DFT results

HfP (P-6m2)
functional: PBEsol
conventional cell volume (Z = 1): 35.70 Å³
volume per atom: 17.85 Å³

Pb2ZrTiO6 (Amm2)
functional: PBE
conventional cell volume: 287.0 Å³
number of atoms in the cell: 20

Zr6RuAs2 (P-62m)
functional: r2SCAN
volume of the unit cell (Z = 1): 179.0 Å³

Bi2Mo2O9 (P21/c)
functional: r2SCAN+D3
remark: D3 may have made this false
conventional cell volume: 1516 Å³
number of atoms in the cell: 104

TiNi2Hg (Pmma)
functional: r2SCAN
unit-cell volume: 112.9 Å³
number of atoms in the cell: 8

Sc3C (Immm)
functional: HSEsol
cell volume (8 atoms): 152.7 Å³

quartz (SiO2) (P3221)
functional: PBE+D3(BJ)
conventional cell volume (Z = 3): 107.7 Å³

NiIn4 (Ccce)
functional: MACE-MPA-0 (machine-learned potential)
unit cell volume (20 atoms): 462.8 Å³
volume per atom: 23.14 Å³

H3PO4 (P21/c)
functional: SCAN
conventional cell volume (32 atoms): 315.2 Å³

CrP2 (P-6m2)
functional: SevenNet-l3i5 (machine-learned potential)
unit-cell volume (3 atoms): 41.45 Å³

Bi5GaF6 (R32)
functional: r2SCAN
cell volume (hexagonal axes, Z = 3): 781.2 Å³
volume per atom: 21.70 Å³

MnFe2Co3 (P2/m)
functional: PBEsol
unit cell volume: 60.84 Å³
number of atoms in the cell: 6

Ru5NiPt2 (C2/m)
functional: PBEsol
unit cell volume (16 atoms): 214.9 Å³

VWCr2 (Cmmm)
functional: r2SCAN
conventional cell volume (Z = 2): 108.9 Å³

Sr10Bi4O3 (I4/mmm)
functional: r2SCAN
cell volume: 1004 Å³
number of atoms in the cell: 34

TlLuF6 (P-6)
functional: r2SCAN+rVV10
cell volume: 101.0 Å³
number of atoms in the cell: 8

rock-salt TmAs (Fm-3m)
functional: vdW-DF-cx
unit cell volume: 182.4 Å³
number of atoms in the cell: 8

CaVCrB6 (Imm2)
functional: MACE-MPA-0 (machine-learned potential)
unit cell volume (18 atoms): 170.7 Å³

HfSBr (R3m)
functional: optB86b-vdW
unit cell volume (hexagonal axes, 9 atoms): 207.5 Å³

TiSi3O8 (C2)
functional: PBE
unit cell volume (Z = 2): 383.7 Å³
volume per atom: 15.99 Å³

ScMnCo4 (F-43m)
functional: PBE
unit cell volume (24 atoms): 312.2 Å³

Sn4PbGeSi2 (I-4)
functional: vdW-DF-cx
volume of the unit cell: 483.0 Å³
number of formula units Z: 2

TlSi6 (P-3m1)
functional: r2SCAN+rVV10
unit cell volume: 303.1 Å³
number of atoms in the cell: 14
volume per atom: 21.65 Å³

Mg2HfTa3N6 (P63/mcm)
functional: r2SCAN
conventional cell volume (24 atoms): 251.0 Å³
volume per atom: 10.46 Å³

CsBaI3 (Cmcm)
functional: PBEsol
conventional cell volume (Z = 4): 1001 Å³
volume per atom: 50.05 Å³

Mg2CdTeSe2 (Pmn21)
functional: r2SCAN+rVV10
volume of the conventional unit cell (12 atoms): 345.2 Å³
volume per atom: 28.77 Å³

W2Pt4Ni3 (C2/m)
functional: PET-OMat-S (machine-learned potential)
unit cell volume (18 atoms): 252.0 Å³

Ag5Sn (Cmmm)
functional: PBEsol
cell volume V: 211.4 Å³
number of atoms in the cell: 12

NaLuS2 (R-3m)
functional: HSE06
volume of the unit cell (hexagonal axes): 262.2 Å³
number of formula units Z: 3

In4SbAs5 (Imm2)
functional: r2SCAN
volume of the unit cell: 595.5 Å³
number of atoms in the cell: 20
volume per atom: 29.77 Å³

CaCu2O2 (I41/amd)
functional: vdW-DF-C09
unit cell volume (Z = 4): 255.2 Å³
volume per atom: 12.76 Å³

Rh2PtIn (I4/mmm)
functional: r2SCAN
cell volume V (8 atoms): 124.0 Å³